- La2Al17 (R-3m): DFT-r2SCAN crystallographic density Dx 3.50 g/cm^3, ΔE vs. competing phases 23 meV per atom, cohesive energy 3.81 eV atom⁻¹, DOS(EF) 0.49 per eV per atom
- amorphous Fe73B18Ni9: DFT-r2SCAN (remark: a learned potential made the glass) dens. 7.472 g/cm^3, mean number of nearest neighbours 12.27, average bond length 2.480 Å, ΔEf 0.026 eV atom⁻¹
- amorphous Ta74Zr26 oxide: r²SCAN+rVV10 (remark: a learned potential made the glass) mass density ρm 7.27 g/cm^3
- Co4 Cu4 Pd4 Pt1 (No. 87): DFT-PBEsol crystallographic density Dx 11.33 g/cm^3, mean nearest-neighbor separation 2.487 Å, lattice parameter a 9.393 Å, c-axis lattice parameter 3.690 Å, mean bond length between the Cu site and its 12 nearest neighbours 2.577 Å
- MgRu5 (P312): DFT-r2SCAN crystallographic density Dx 9.85 g/cm^3, ΔE vs. competing phases 71 meV per atom, cohesive energy 5.50 eV atom⁻¹, DOS(EF) 0.75 per eV per atom
- C₂H₃InClN (No. 11), 0.5 GPa: r²SCAN+D3(BJ) crystallographic density Dx 2.680 g/cm^3, mean nearest-neighbor separation 1.456 Å, average distance from the In site to its first coordination shell 2.482 Å
- amorphous Hf65Ba35 oxynitride with 31% N: r²SCAN+rVV10 (remark: a learned potential made the glass) mass density ρm 7.74 g/cm^3
- Ga3AlAs2P2 (Pmm2): DFT-r2SCAN crystallographic density Dx 4.321 g/cm^3, mean nearest-neighbor separation 2.395 Å, lattice parameter a 3.936 Å, b-axis lattice constant 3.936 Å, c-axis lattice parameter 11.11 Å, mean bond length between the P site and its 4 nearest neighbours 2.382 Å